DFT results

According to DFT-LDA, hcp Ag (P63/mmc) has a unit cell volume of 32.13 Å³ and a number of atoms in the cell of 2.
According to MACE-MPA-0 (machine-learned potential), tetragonal UAsTe (P4/nmm) has a cell volume (6 atoms) of 150.1 Å³.
At the r2SCAN meta-GGA level, monoclinic HfTiSn2S8 (C2/m) shows a unit cell volume of 545.1 Å³ and a number of formula units Z of 2.
At the HSE06 hybrid DFT level, tetragonal Mg5PdIn (P4/mmm) shows a cell volume V of 149.6 Å³ and a number of atoms in the cell of 7.
At the EAM (force field) level, hexagonal TiWAl (P-6m2) shows a unit-cell volume (3 atoms) of 53.53 Å³ and a volume per atom of 17.84 Å³.
At the r2SCAN meta-GGA level, orthorhombic Ba2Sr (Cmmm) shows a conventional cell volume of 741.0 Å³ and a number of formula units Z of 4.
According to DFT (PBEsol), trigonal TiNb3CN3 (P3m1) has a volume of the unit cell of 84.03 Å³ and a number of atoms in the cell of 8.
According to PET-OMat-S (machine-learned potential), tetragonal CsCeO2 (P4/mmm) has a unit cell volume of 94.24 Å³, a number of formula units Z of 1 and a volume per atom of 23.56 Å³.
At the DFT (PBEsol) level, SnGe4 (Imma) shows a unit cell volume (20 atoms) of 502.6 Å³.
At the HISS+SOC level, tetragonal YZr2Au (P4mm) shows a cell volume V (Z = 1) of 95.72 Å³.
According to WC, orthorhombic TaAu (Cmme) has a unit-cell volume of 138.1 Å³, a number of atoms in the cell of 8 and a volume per atom of 17.26 Å³.
According to PBEsol0+SOC, orthorhombic Sr3CaSe4 (Cmmm) has a volume of the conventional unit cell of 459.4 Å³ and a number of formula units Z of 2.
According to DFT (PBEsol), rhombohedral Ba4TiRu3O12 (R-3m) (remark: doubtful) has a cell volume (hexagonal axes) of 788.8 Å³ and a number of atoms in the cell of 60.
At the mBEEF level, HfZrRe4 (F-43m) shows a volume of the unit cell of 398.9 Å³ and a number of formula units Z of 4.
At the r2SCAN meta-GGA level, Zr5Pb3Si (P63/mcm) shows a unit-cell volume of 396.4 Å³ and a number of atoms in the cell of 18.
According to DFT (PBEsol), orthorhombic V3Rh2 (Fmmm) has a volume of the conventional unit cell of 264.3 Å³, a number of formula units Z of 4 and a volume per atom of 13.21 Å³.
According to DFT (PBEsol), orthorhombic InGa2Sb3 (Cmc2_1) has a unit cell volume (24 atoms) of 730.8 Å³.
At the HSE06 hybrid DFT level, hexagonal HgIF (P-6m2) shows a cell volume V of 83.10 Å³, a number of formula units Z of 1 and a volume per atom of 27.70 Å³.
According to PET-OMAD-S (machine-learned potential), NaLi3H8N4 (I-4) has a unit cell volume of 283.7 Å³ and a number of formula units Z of 2.
According to N12, tetragonal CuHg2InSe4 (I-42m) has a unit cell volume of 429.0 Å³ and a number of atoms in the cell of 16.
According to optB86b-vdW, hexagonal Pt5Sn (P-62m) has a unit-cell volume of 96.68 Å³ and a number of atoms in the cell of 6.
According to MACE-MPA-0 (machine-learned potential), cubic Mn3Si (Fm-3m) has a conventional cell volume (16 atoms) of 174.1 Å³.
At the HSE06 hybrid DFT level, BiMg2VO6 (Pnma) shows a unit cell volume (Z = 4) of 530.8 Å³.
At the DFT (PBE) level, orthorhombic Sn3SiGe4 (Fmm2) shows a conventional cell volume of 891.3 Å³, a number of formula units Z of 4 and a volume per atom of 27.85 Å³.
According to r2SCAN meta-GGA, monoclinic AgCuAl3 (Cm) has a unit cell volume of 151.9 Å³, a number of atoms in the cell of 10 and a volume per atom of 15.19 Å³.
At the DFT-LDA level, tetragonal Au2PdIn (P4/mmm) shows a unit cell volume (4 atoms) of 66.85 Å³.
According to r2SCAN meta-GGA, YPd6Cu (P4/mmm) has a unit cell volume of 125.8 Å³ and a number of formula units Z of 1.
According to HSE06 hybrid DFT, trigonal Li2TiF6 (P-31m) has a conventional cell volume of 91.93 Å³ and a number of atoms in the cell of 9.
At the PET-OMat-S+D3(BJ) (machine-learned potential) level, paraelectric SbSI shows a volume of the unit cell (Z = 4) of 346.5 Å³.
According to HSEsol, monoclinic NaMgZnBeScSe5 (Pm) has a unit cell volume of 419.0 Å³ and a number of formula units Z of 2.
According to SevenNet-l3i5 (machine-learned potential), Ce2O3 (P-3m1) has a cell volume (5 atoms) of 77.15 Å³ and a volume per atom of 15.43 Å³.
At the r2SCAN meta-GGA level, orthorhombic LiMgLa2Rh2Si4 (C222) shows a volume of the conventional unit cell (20 atoms) of 368.1 Å³.